Computed values

PtNb₂S₄Se₂ (C2/m, no. 12) was studied in rVV10, where its N(E) within ~0.4 eV of E_F equals 0.185 states/eV per atom. Within AM05, YCuTe₂O₈ (P-1, no. 2) is found to have a N(E) within ~0.4 eV of E_F of 0.229 states/eV per atom. Mn₂FeGe₃ (Cmmm, no. 65) was studied in HSE06, where its N(E) within ~0.4 eV of E_F equals 0.317 states/eV per atom, its spin polarization near the Fermi level equals 1.19 % and its largest local spin magnetic moment μ_spin equals 3.917 μ_B. Within r2SCAN+rVV10, TaNbCo₅Ni (P4/mmm, no. 123) is found to have a N(E) within ~0.4 eV of E_F of 0.776 states/eV per atom. HfZrAg2Sn4 (P4mm) was studied in r2SCAN, where its N(E) within ~0.4 eV of E_F equals 0.406 states/eV per atom. Nickel replacing gallium in D03 Fe₃Ga (1 out of 8) was studied in LDA, where its N(E) within ~0.4 eV of E_F equals 1.120 states/eV per atom, its spin polarization near the Fermi level equals -31.34 %, its net spin magnetisation per cell equals 50.25 μ_B and its largest local spin magnetic moment μ_spin equals 2.401 μ_B. Within r2SCAN+SOC, Si substituting for Ga in LaAuGa2 (R-3m) (1 in 16) is found to have a N(E) within ~0.4 eV of E_F of 0.419 states/eV per atom. Ag substituting for Zn (6-fold site) in Ca3PtZn8 (R-3m) (1 in 32) was studied in PBEsol, where its N(E) within ~0.4 eV of E_F equals 0.432 states/eV per atom.